Simulation summary

Compound	Space group	System	Theory	Result
kagome iron germanide	-	-	PBEsol+DMFT at 600 K with a fixed double counting	DMFT magnetic-ion character of the band-edge states (lesser of the two edge values, 0 if there is no gap or a broad band defines it) 0.00 %; site-averaged persistent magnetic moment μ_Fe in DMFT 1.19 μ_B
iron palladium	P2/m	double counting: fixed, kelvin: 600	r2SCAN+DMFT at 600 K with a fixed double counting	DMFT magnetic-ion character of the band-edge states (lesser of the two edge values, 0 if there is no gap or a broad band defines it) 0.00 %
Li2Cu5Si4O14	P-1	-	PBEsol+DMFT at 600 K	DMFT magnetic-ion character of the band-edge states (lesser of the two edge values, 0 if there is no gap or a broad band defines it) 49 %
O3-VNaO2	-	-	PBEsol+DMFT at 600 K	DMFT magnetic-ion character of the band-edge states (lesser of the two edge values, 0 if there is no gap or a broad band defines it) 86 %
Nb5Fe4Pd	C2/m	double counting: fixed, bands: r2scan, kelvin: 600	r2SCAN+DMFT at 600 K with a fixed double counting	DMFT magnetic-ion character of the band-edge states (lesser of the two edge values, 0 if there is no gap or a broad band defines it) 0.00 %
Ti2Fe2La3CaP2N6	P4mm	double counting: fixed, bands: pbesol, kelvin: 600	PBEsol+DMFT at 600 K with a fixed double counting	DMFT magnetic-ion character of the band-edge states (lesser of the two edge values, 0 if there is no gap or a broad band defines it) 0.00 %
TiCr2GaN2	P63/mmc	double counting: fixed, bands: r2scan, kelvin: 600	r2SCAN+DMFT at 600 K with a fixed double counting	DMFT magnetic-ion character of the band-edge states (lesser of the two edge values, 0 if there is no gap or a broad band defines it) 0.00 %
ScCoPdIn	P4/nmm	j: 0.44, double counting: fixed, bands: pbesol, kelvin: 300	PBEsol+DMFT at 300 K with J = 0.44 eV and a fixed double counting	DMFT magnetic-ion character of the band-edge states (lesser of the two edge values, 0 if there is no gap or a broad band defines it) 0.00 %
Rh5Sr6O15	R32	double counting: fixed, bands: r2scan, kelvin: 600	r2SCAN+DMFT at 600 K with a fixed double counting	DMFT magnetic-ion character of the band-edge states (lesser of the two edge values, 0 if there is no gap or a broad band defines it) 15 %
CeCrB4	Pbam	double counting: fixed, bands: r2scan, kelvin: 300	r2SCAN+DMFT at 300 K with a fixed double counting and no 4f levels on trivalent Ce	DMFT magnetic-ion character of the band-edge states (lesser of the two edge values, 0 if there is no gap or a broad band defines it) 0.00 %
RuV7Ba3CsAs8	C2	double counting: fixed, bands: pbesol, kelvin: 600	PBEsol+DMFT at 600 K with a fixed double counting	DMFT magnetic-ion character of the band-edge states (lesser of the two edge values, 0 if there is no gap or a broad band defines it) 0.00 %
TiFeGe	Pnma	double counting: fixed, bands: pbesol, kelvin: 600	PBEsol+DMFT at 600 K with a fixed double counting	DMFT magnetic-ion character of the band-edge states (lesser of the two edge values, 0 if there is no gap or a broad band defines it) 0.00 %